Simulation summary

## orthorhombic Th2(CN2)N2 (Fmmm)
r2SCAN+rVV10 results
volume of the unit cell (28 atoms): 435.1 Å³

## Sn2Pb3Se6 (C2)
WC results
cell volume V (Z = 2): 645.9 Å³

## rhombohedral Sr4SnTe5 (R-3m)
MACE-MPA-0 (machine-learned potential) results
conventional cell volume (hexagonal axes): 1112 Å³
number of formula units Z: 3

## c-silicon
DFT-PBEsol results
cell volume V: 160.3 Å³
number of atoms in the cell: 8
volume per atom: 20.04 Å³

## rhombohedral Zr2IrRh3 (R-3m)
DFT-r2SCAN results
cell volume V (hexagonal axes): 297.0 Å³
number of atoms in the cell: 18

## monoclinic CeFe10Al2 (C2/m)
DFT-r2SCAN results
unit cell volume (26 atoms): 355.4 Å³

## trigonal MgAu8 (P-31m)
DFT-r2SCAN results
unit cell volume: 315.2 Å³
number of formula units Z: 2

## tetragonal HgBa2CuO4 (P4/mmm)
DFT-PBEsol results
unit cell volume: 144.3 Å³
number of formula units Z: 1
volume per atom: 18.03 Å³

## tetragonal HfGaSb (P4/nmm)
DFT-PBEsol results
unit cell volume: 123.8 Å³
number of formula units Z: 2
volume per atom: 20.63 Å³

## GdGa2 (P6/mmm)
DFT-PBEsol results
unit cell volume: 61.86 Å³
number of atoms in the cell: 3
volume per atom: 20.62 Å³

## orthorhombic Zr2TaNbGe2 (Immm)
DFT (LDA) results
unit cell volume: 214.0 Å³
number of formula units Z: 2

## monoclinic indium disilicate (C2/m)
TM results
unit cell volume: 266.3 Å³
number of atoms in the cell: 22

## Ti3InAl4N8 (P3m1)
PET-OMat-S (machine-learned potential) results
conventional cell volume: 191.2 Å³
number of formula units Z: 1

## monoclinic Sn3GeSi2N8 (Pm)
DFT-PBE results
unit cell volume: 193.5 Å³
number of formula units Z: 1

## MgZr3N4 (I4/mmm)
DFT-r2SCAN results
unit cell volume (Z = 2): 186.7 Å³

## monoclinic LiSbS2 (C2/c)
DFT-HSE06 results
cell volume: 343.4 Å³
number of atoms in the cell: 16
volume per atom: 21.46 Å³

## Janus SnSSe (P3m1)
r2SCAN+D3(BJ) results
volume of the conventional unit cell (3 atoms): 73.64 Å³

## L12 Ni3Pd (Pm-3m)
DFT-PBE results
unit cell volume: 48.44 Å³
number of formula units Z: 1
volume per atom: 12.11 Å³

## tetragonal MgHfBi (I4/mmm)
DFT-r2SCAN results
volume of the conventional unit cell (24 atoms): 577.4 Å³
volume per atom: 24.06 Å³

## TiV2C2 (Immm)
DFT-HSE06 results
unit cell volume: 108.1 Å³
number of formula units Z: 2

## Cd5SnS5Se (Pm)
DFT-PBEsol results
cell volume V (12 atoms): 246.9 Å³

## LaPtSn (P-6m2)
DFT-PBEsol results
unit cell volume (Z = 1): 72.06 Å³

## tetragonal MgZn4O5 (I4/mmm)
rigid-ion Morse (force field) results
unit-cell volume: 183.0 Å³
number of atoms in the cell: 20

## cubic Laves phase cerium dialuminide
rev-vdW-DF2 results
cell volume: 498.5 Å³
number of atoms in the cell: 24